- PdSeO3 in P2_1/m, (0 0 1)-oriented surface, outermost layer Se, subsurface 2 O: r²SCAN+rVV10 cleavage energy 27.2 meV/Å², tensile surface stress averaged over directions 0.0 N/m
- Mg2Ga2Se3S2 in P-3m1, (0001) surface, ending in Se over Ga: r²SCAN+rVV10 cleavage energy 15.9 meV/Å², tensile surface stress averaged over directions 0.0 N/m
- ScSbSe3 in P2_1/m, (0 0 1)-oriented surface, outermost layer Se, subsurface Se and Sb: r²SCAN+rVV10 cleavage energy 17.2 meV/Å², tensile surface stress averaged over directions 0.0 N/m
- α-SnS in Pnma, (100) surface, ending in Sn over S: r²SCAN+rVV10 cleavage energy 33.3 meV/Å², tensile surface stress averaged over directions 0.1 N/m